compound	space group	theory	remark	result
barium palladium oxide (Ba2PdO3)	Immm	WC	-	unit cell volume (Z = 2) 206.2 Å³
potassium sodium chloride (KNa2Cl3)	P-3m1	DFT-HSE06	-	unit cell volume (Z = 1) 152.4 Å³
cobalt titanium rhodium selenide (CoTiRhSe4)	Cm	DFT-PBEsol	-	unit cell volume (14 atoms) 238.3 Å³
lead bismuth oxide (Pb2BiO2)	P2_1/m	rev-vdW-DF2	-	unit cell volume (Z = 4) 503.0 Å³
cadmium zinc selenide (CdZn2Se3)	P3m1	SevenNet-l3i5 (machine-learned potential)	-	unit cell volume 154.0 Å³; number of formula units Z 1; volume per atom 25.67 Å³
Pt3AgCu4	Pmm2	SevenNet-l3i5 (machine-learned potential)	-	unit cell volume (8 atoms) 112.7 Å³
LaMg6Al2	P4/mmm	PET-MAD-S 1.6 (machine-learned potential)	-	unit cell volume (9 atoms) 210.7 Å³; volume per atom 23.41 Å³
MgScAlTe4	I-4	DFT-PBEsol	-	unit cell volume 466.3 Å³; number of atoms in the cell 14; volume per atom 33.30 Å³
SnSi3O8	Immm	SevenNet-0 (machine-learned potential)	-	unit cell volume 440.3 Å³; number of atoms in the cell 48
2H-SnS2	P-3m1	PET-OMAD-S+D3(BJ) (machine-learned potential)	-	unit cell volume 63.00 Å³; number of atoms in the cell 3
europium gallium telluride (EuGa2Te4)	Cccm	r2SCAN+rVV10	-	unit cell volume (28 atoms) 892.6 Å³; volume per atom 31.88 Å³
FePt intermetallic	Pm-3m	rev-vdW-DF2	not the ground state	unit cell volume (2 atoms) 27.95 Å³
KHfF5	Pnma	DFT-r2SCAN	-	unit cell volume 455.8 Å³; number of atoms in the cell 28; volume per atom 16.28 Å³
barium calcium lead telluride (Ba2CaPbTe4)	P2/m	DFT-r2SCAN	-	unit cell volume (Z = 1) 309.8 Å³
Cu2AgAuGa4O8	C2/m	DFT-r2SCAN	-	unit cell volume 365.8 Å³; number of atoms in the cell 32
La4BiAsSb2	P2/m	DFT (LDA)	-	unit cell volume (Z = 1) 256.8 Å³; volume per atom 32.10 Å³
RhPd2In6 intermetallic	P-3m1	DFT-PBEsol	-	unit cell volume 190.4 Å³; number of formula units Z 1
barium tin titanium oxide (Ba3SnTi2O9)	P4/mmm	rigid-ion Morse (force field)	-	unit cell volume 198.6 Å³; number of formula units Z 1
NpB2Si	R-3m	DFT (LDA)	-	unit cell volume (hexagonal axes, Z = 9) 509.9 Å³; volume per atom 14.16 Å³
calcium yttrium fluoride (Ca3Y4F18)	I-43m	DFT-r2SCAN	-	unit cell volume 621.0 Å³; number of formula units Z 2; volume per atom 12.42 Å³
aluminum nitride (AlN)	-	PET-OMAD-S (machine-learned potential)	-	unit cell volume (4 atoms) 41.86 Å³
L12 ScIr3	-	SCAN+rVV10	-	unit cell volume (Z = 1) 57.87 Å³
strontium magnesium oxide (SrMgO4)	P2_1/c	SevenNet-0 (machine-learned potential)	-	unit cell volume (12 atoms) 148.4 Å³
YZr2Fe9	R-3m	DFT-r2SCAN	-	unit cell volume (hexagonal axes) 529.6 Å³; number of formula units Z 3
Na3Co(CO3)(PO4)	P2_1	r2SCAN+U	-	unit cell volume (26 atoms) 299.5 Å³
Ag5BrI4	I4/mmm	PET-MAD-S 1.6 (machine-learned potential)	-	unit cell volume 566.1 Å³; number of formula units Z 2; volume per atom 28.30 Å³
magnesium protactinium uranium oxide (MgPaUO6)	P-31c	DFT-r2SCAN	-	unit cell volume (Z = 2) 243.7 Å³
Li2FeTeO6	P-1	r2SCAN+U	-	unit cell volume (10 atoms) 98.10 Å³; volume per atom 9.810 Å³
scandium nickel silicide (ScNiSi)	Pnma	r2SCAN+rVV10	-	unit cell volume 175.4 Å³; number of atoms in the cell 12
MoSSe	P-6m2	GFN1-xTB (tight binding)	doubtful: it relaxed to a cell whose proportions differ from the given one's by over 8%	unit cell volume 113.9 Å³; number of atoms in the cell 6
rubidium lanthanum palladium arsenide (Rb2LaPd5As2)	I4/mmm	DFT-r2SCAN	-	unit cell volume 475.2 Å³; number of formula units Z 2
Al3BN4	Cm	DFT-r2SCAN	-	unit cell volume 148.5 Å³; number of atoms in the cell 16